Computed values

With r²SCAN+rVV10 shifted to the HSE06 gap, we obtain for InGaSeS (P-3m1) a no(589 nm) of 2.81 and a refractive index at 589 nm for light polarized along c of 2.93.
Calculations on a small electron polaron in Cu2MgSnTe4 (I-4) with r²SCAN+rVV10 (remark: no self-trapped carrier was found) yield a trapping energy E_trap of 0.00 eV.
Calculations on Au8Si (I4/mmm) with r²SCAN yield a ρλ along the worst axis of 12.6 ×10⁻¹⁶ Ω m².
Calculations on Li2C2N8·2H2O (P-1) with r²SCAN+rVV10 and r²SCAN yield a Fröhlich α (electrons) of 5.38, a dimensionless Fröhlich hole–phonon coupling constant of 9.76 and a mean LO phonon frequency ωLO of 66 meV.